First-principles data

Within r2SCAN+U shifted to the HSE06 gap, MnSb3(PO4)6 in P1, No. 1 is found to have a refractive index at long wavelengths of 1.65, an electronic permittivity of 2.72, a refractive index at 589 nm of 1.67, a birefringence at long wavelengths of 0.035, a birefringence at 589 nm of 0.040 and a Abbe number of 49.
CoGeS in P2_1, No. 4 was studied in r2SCAN shifted to the HSE06 gap, where its calculated onset above band gap equals 0.07 eV, its onset of direct absorption at 10 per μm equals 1.28 eV, its direct absorption at 589 nm equals 44 per μm and its efficiency of an ideal solar cell 0.5 μm thick by direct absorption equals 29.2 %.
ScMgNiRh in P4mm, No. 99 was studied in r2SCAN, where its reflectance (450 nm) equals 38 %, its reflectance (550 nm) equals 50 %, its reflectance (633 nm) equals 62 % and its reflectance (650 nm) equals 63 %.
RbBaSb in P6_3/mmc, No. 194 was studied in r2SCAN+rVV10, where its bulk modulus equals 25 GPa.
Al31ReO48 in R3 was studied in r2SCAN, where its volume equals 9 Å³ per atom.
Holes in KBiP2S6 in P21 was studied in HSE06 + spin-orbit coupling, where its Seebeck coefficient at 900 K (doping 1e+18 per cm³) equals 760 μV/K, its Seebeck coefficient at 900 K (doping 1e+19 per cm³) equals 562 μV/K, its Seebeck coefficient at 900 K (doping 1e+20 per cm³) equals 364 μV/K and its Seebeck coefficient at 900 K (doping 1e+21 per cm³) equals 172 μV/K.
Within r2SCAN, SrLaCuGaO5 in Cc, No. 9 is found to have a gap slope with pressure of 0.1 meV/GPa, a calculated gap slope with log volume of -0.01 eV, a calculated least direct gap slope with log volume of -0.87 eV, a log moment slope with log volume of 0.27 and a hydrostatic bulk modulus of 120 GPa.
Within HSE06, a (01-11) slab of Ba3ZrSn2O9 in P-3m1, No. 164 (terminated by ZrSn2O6 over Ba3O3, from the bulk band edges) is found to have a surface electron affinity of 2.2 eV.
Within r2SCAN, CsK5F6 in C2/m, No. 12 is found to have a volume of 20 Å³ per atom.
Within r2SCAN shifted to the HSE06 gap, AuCrS2 in R-3m, No. 166 is found to have a refractive index at 589 nm (across c) of 3.18 and a refractive index at 589 nm (along c) of 3.39.
Sc4Ni2RhCu in R-3m, No. 166 was studied in r2SCAN, where its states at the Fermi level equals 0.57 per eV per atom.
Within r2SCAN, Ba4AgBi3O12 in Im-3m, No. 229 is found to have a plasma frequency of 1.11 eV, a rms Fermi velocity of 3.07 ×10⁵ m/s and a resistivity times mean free path of 136 ×10⁻¹⁶ Ω m².
A vacancy of Se next to a vacancy of Se in zinc-blende ZnSe in F-43m was studied in HSE06, where its binding energy (positive if they attract) (v_Se(+2) + v_Se(+2) → v_Se–v_Se(+4)) equals -1.48 eV, its binding energy (positive if they attract) (v_Se(0) + v_Se(+2) → v_Se–v_Se(+2)) equals 0.45 eV and its binding energy (positive if they attract) (v_Se(0) + v_Se(0) → v_Se–v_Se(0)) equals 0.45 eV.
Within r2SCAN, Yb4Os7Ge6 in Im-3m, No. 229 is found to have a log moment slope with log volume of 0.27 and a hydrostatic bulk modulus of 178 GPa.
Mg2AsI in R3m, No. 160 was studied in MACE-MPA-0 (machine-learned potential), where its lowest optical phonon at the zone centre (negative if imaginary) equals 54.99 cm⁻¹.
Within r2SCAN+U, La2CoFeO6 in Fm-3m is found to have a density of 7.12 g/cm³.